Crystal  Space group  System  Method  Remark  Result
Sc₄Co₃Au  No. 123  -  r2SCAN + spin-orbit coupling  -  spin magnetisation 0.18 T
Na₂Ca₃PuO₆  No. 12  -  HSE06  -  calculated least direct gap 3.57 eV
Rb2Li2TeSe  Imma  -  PBEsol  -  transverse speed of sound in a polycrystal 1.804 km/s; elastic Debye temperature 194.8 K
HgCdO₂  No. 12  hole carriers  HSE06 + spin-orbit coupling  -  Seebeck coefficient at 600 K (doping 1e+18 per cm³) 799 μV/K; Seebeck coefficient at 600 K (doping 1e+19 per cm³) 600 μV/K; Seebeck coefficient at 600 K (doping 1e+20 per cm³) 403 μV/K; Seebeck coefficient at 600 K (doping 1e+21 per cm³) 210 μV/K
Hf₂Zr₃N₄  No. 164  -  Meep, on r2SCAN  -  wire-grid extinction ratio at 365 nm 12.5 dB; wire-grid transmittance at 365 nm 61 %
GaAl₂As₃  No. 119  temperature: 300  Boltzmann equation in PET-MAD, on a structure that the potential relaxed and DFT didn't  -  mean lattice thermal conductivity at 300 K by the Boltzmann equation in a learned potential 40.79 W/(m K); lattice thermal conductivity in its best direction at 300 K by the Boltzmann equation in a learned potential 44.14 W/(m K); lattice thermal conductivity in its worst direction at 300 K by the Boltzmann equation in a learned potential 34.09 W/(m K); ratio of the best direction's lattice thermal conductivity to the worst's at 300 K by the Boltzmann equation in a learned potential 1.29; mean lattice thermal conductivity with one isotope of each element at 300 K by the Boltzmann equation in a learned potential 41.32 W/(m K); mean width of the phonons, as a share of their frequency, at 300 K by the Boltzmann equation in a learned potential 0.37 %
Ba₅Si  No. 12  -  r²SCAN  -  elastic constant (C44) 6.1 GPa; elastic constant (C55) 5.5 GPa; elastic constant (C66) 6.5 GPa; elastic constant (C15) 1.8 GPa; elastic constant (C25) -2.0 GPa; elastic constant (C35) -0.9 GPa
Y₆Rh₅Ir  No. 65  -  r²SCAN  -  volume 20 Å³/atom
NiRu2Pt  Pmm2  -  r²SCAN  -  field gradient Vzz (Ni) 2.15 ×10²¹ V/m²; field gradient's asymmetry (Ni) 0.47; quadrupole coupling size (Ni) 8.42 MHz; highest NQR line (Ni) 4.36 MHz
Ni4Pd4Cu  I4mm  -  r2SCAN+DMFT at 600 K with a fixed double counting  -  magnetic ions' share of the states at the poorer edge of the gap by DMFT, taken as 0 if there is no gap or a wide band sets it 0.00 %
antiperovskite Sr3SbN  Pm-3m  -  r2SCAN + spin-orbit coupling  The undoped crystal's own electrons and holes change the coefficient by 10 μV/K or more up to 10¹⁸ per cm³ at 600 K and up to 10¹⁹ at 900 K, and the second set's often at heavier doping and lower temperature too. Those values, of which some even have their sign reversed, hang on the gap, and on giving electrons and holes the same relaxation time. r2SCAN usually makes a gap too narrow. HSE06 gives these bands a gap of 0.86 eV  undoped Seebeck coefficient with scattering by density of states (300 K) -175 μV/K; undoped Seebeck coefficient with scattering by density of states (600 K) -184 μV/K; undoped Seebeck coefficient with scattering by density of states (900 K) -182 μV/K
La2Zn15Ga2  R-3m  -  r²SCAN  -  field gradient Vzz (La) -0.40 ×10²¹ V/m²; field gradient's asymmetry (La) 0.00; quadrupole coupling size (La) 1.99 MHz; highest NQR line (La) 0.426 MHz; field gradient Vzz (Ga) -6.26 ×10²¹ V/m²; field gradient's asymmetry (Ga) 0.00
a-Si₀.₅₆Mg₀.₄₄O₀.₆₅₄N₀.₆₀₄  -  -  r2SCAN+rVV10  a learned potential made the glass  harmonic heat capacity (100 K) 0.238 J/(g K); harmonic heat capacity (150 K) 0.412 J/(g K); harmonic heat capacity (200 K) 0.560 J/(g K); harmonic heat capacity (250 K) 0.682 J/(g K); harmonic heat capacity (300 K) 0.780 J/(g K); harmonic heat capacity (400 K) 0.921 J/(g K)
Ti₆Ni₅Pt  No. 2  -  r²SCAN  -  largest spin moment within a sphere 0.69 μB
CuCr3(PO4)4  Pm  at 600 K  r2SCAN+U  -  lattice thermal conductivity within one 100 nm grain (a) 3.8 W/(m K); lattice thermal conductivity within one 100 nm grain (b) 4.2 W/(m K); lattice thermal conductivity within one 100 nm grain (c) 3.5 W/(m K)
Mn₂GaCr₃O₈  No. 166  -  r2SCAN+U  -  site moments (Mn) 4.03 μB; site moments (Cr) -2.44 μB
C₁₆H₁₄ClNO₄  No. 2  -  r2SCAN+rVV10  -  formation energy -0.2 eV/atom
In2SeS  P-6m2  -  r2SCAN+rVV10  -  formation energy -0.7 eV/atom
BaBPO5  P3221  Ge on B's site, in the growth that favours it most  r2SCAN with HSE06 band edges  further charges may be stable  formation energy with Fermi level in mid gap 1.96 eV
Ba₂AuGe  No. 63  -  r²SCAN  -  unscreened plasma energy of free electrons 3.05 eV; least unscreened plasma energy over polarisations 0.80 eV; lowest plasmon 8.31 eV; sunlight absorbed by an opaque piece 55 %; daylight through a 10 nm film 48 %; width of hyperbolic range 0.28 eV
Ga2O3  Pbcn  at 600 K  r²SCAN  -  median free path (heat carriers) 14 nm; median speed (heat carriers) 3.7 km/s; median lifetime (heat carriers) 2.9 ps
CsAgCl₂  No. 129  -  r2SCAN+rVV10  -  shear modulus 5.7 GPa; Young's modulus 15.7 GPa; Poisson ratio 0.38; density 4.25 g/cm³; hydrostatic bulk modulus 22.5 GPa; universal anisotropy index 9.3
film of hexagonal Pd₂Si(101̄0) on orthorhombic Rb₂PtS₂(011)  -  -  r2SCAN+rVV10  -  shortest distance across 2.51 Å; interface dipole 2.95 eV
pseudowollastonite-type SrGeO3  C2/c  at 300 K  r²SCAN  -  median free path (heat carriers) 27 nm; median speed (heat carriers) 2.8 km/s; median lifetime (heat carriers) 7.6 ps
delafossite SmCuO₂  -  -  r²SCAN  -  highest phonon frequency 727 cm-1; highest longitudinal phonon frequency at gamma 714 cm-1; mean phonon frequency 285 cm-1; Debye temperature of the mean phonon frequency 547 K; widest phonon gap 142 cm-1; zero point energy 53.0 meV/atom
SrPt₄P₆  No. 15  -  r²SCAN  -  electronic permittivity 16.3; ionic permittivity 3.54; refractive index 4.03; birefringence 0.165; reflectance below the gap 0.363; electronic polarisability 38.1 Å³ per formula unit
Ca₃In₃SnBi₂  No. 189  -  r2SCAN+rVV10  -  states at Fermi level with spin-orbit coupling 0.45 per eV per atom
Mg(OH)F (magnesium hydroxyfluoride)  No. 62  -  r2SCAN+rVV10  -  lattice thermal conductivity in its best direction at 300 K by the Boltzmann equation in r2SCAN 15.56 W/(m K)
Ca2MnWO6  P21/c  at 300 K  r2SCAN+U  -  lattice thermal conductivity (a) 3.8 W/(m K); lattice thermal conductivity (b) 3.5 W/(m K); lattice thermal conductivity (c) 3.7 W/(m K)
Sc4HfAg3  P4/mmm  -  r²SCAN  -  mean Bader basin volume (Sc) 12.7 Å³; mean Bader basin volume (Hf) 32.8 Å³; mean Bader basin volume (Ag) 27.4 Å³
Cs₂Cu₂Cd₂Se₃S  No. 8  -  LDA  -  formation energy -0.7 eV/atom
Na₃Al(PO₄)₂  No. 12  -  r2SCAN shifted to the HSE06 gap  -  refractive index at long wavelengths 1.58; electronic permittivity 2.49; refractive index at 589 nm 1.59; birefringence at long wavelengths 0.007; birefringence at 589 nm 0.007; Abbe number 86